Computed values

At the r²SCAN+rVV10 level, the (100) surface plane of pyrite-type MnTe2 (terminated by half a layer of Mn over Te) shows a magnetization integrated within the sphere around each topmost Mn atom of 3.68 μB.

At the r²SCAN level, a film with its surfaces parallel to the (100) planes of Fr4OCl2 (slab thickness of about 14 Å, indexed in the ordered cell, Fr atoms nearest the surface replaced with Cs) shows an electron affinity χ of 1.3 eV.

At the PET-MAD-S 1.6 (machine-learned potential) level, orthorhombic ordered Sc0.5In0.25Ga0.25N (Amm2) shows a cell volume per atom of 14 A^3/atom.

At the r²SCAN+rVV10 level, rhombohedral Ni3MnSe8 (R-3m) shows a largest on-site spin moment (sphere-integrated) of 3.07 μB.

At the r²SCAN level, orthorhombic ScRhCu2 (Pma2) shows a ΔEf of -0.5 eV atom⁻¹.

According to r²SCAN+rVV10, monoclinic Sb4O5Cl2 (P21/c) has a pressure coefficient of the band gap dE_g/dP of -49.4 meV/GPa, a calculated slope of Eg versus the natural logarithm of volume of 1.78 eV, a calculated volume deformation potential of the minimum direct band gap of 1.83 eV and a modulus of hydrostatic compression of 36.0 GPa.

According to r²SCAN+U, monoclinic Mn6(PO4)4·H2O (Cc) has a calculated minimum vertical gap between the valence and conduction bands of 3.70 eV.

According to r²SCAN and HSE06, monoclinic Eu2GeS4 (P21) has an ion-clamped dielectric constant of 5.13, a vibrational part of the static dielectric constant of 6.03, an index of refraction of 2.26, a refractive index anisotropy (Δn) of 0.042, a reflectance in the transparent region below the gap of 0.150 and an electronic polarizability volume of 23.8 Å³ per formula unit.

At the r²SCAN+U level, monoclinic Fe3O2F4 (C2/m) shows a valence band effective density of states Nv at room temperature of 1.4e+21 per cm³, a splitting between the top valence band and the next same-spin band of 0.28 eV and an E_VBM − E_VBM(opposite spin) of 1.22 eV.

At the r²SCAN level, tetragonal YCr2Si2C (P4/mmm) shows a Re(ε) at 633 nm of 4.8 and an imaginary part of the relative permittivity at 633 nm of 14.

At the r²SCAN with HSE06 band edges level, a boron atom occupying a gallium lattice site (B_Ga) in beta-Ga2O3 (C2/m) (Wyckoff 4i, at 0.09 0 0.29 in direct coordinates) shows a charge-state transition level (0/+) referenced to the VBM of 1.11 eV and a charge-state transition level (0/+) under the CBM of 3.07 eV.

According to HSE06, tetragonal Al4PBiSb2 (P-4m2) (remark: without LO-TO splitting) has a highest-frequency Γ mode without LO–TO splitting of 384 cm-1.

At the HSE06 level, an arsenic atom occupying a selenium lattice site (As_Se) in orthorhombic Sc2Se3 (Fddd) (Wyckoff site 32h, x = 0.12, y = 0.37, z = 0.21) (remark: further charges may be stable) shows a charge-state transition level (0/3+) referenced to the VBM of 0.13 eV, a charge-state transition level (0/3+) under the CBM of 1.33 eV, a charge-state transition level (-/0) referenced to the VBM of 0.44 eV and a charge-state transition level (-/0) under the CBM of 1.02 eV.

At the PBEsol level, tetragonal IrB (P4/nmm) shows a basal-plane ρe-ph at room temperature of 11.84 uOhm cm, a phonon-limited resistivity along the c axis at room temperature of 29.77 uOhm cm, an e-ph coupling constant of 0.340 and an electron mean free path at room temperature of 8.248 nm.

At the r²SCAN level, the (01-11) surface plane of trigonal NaCu3Sb2 (P-3m1) shows an electron work function of 4.2 eV.

At the r²SCAN+rVV10 with HSE06 band edges level, the tin diselenide/tungsten ditelluride vdW heterojunction (remark: unreliable, as it has next to no gap; this method failed a lab check: barrier for holes) shows a VBM of WTe2 relative to SnSe2 of 1.459 eV.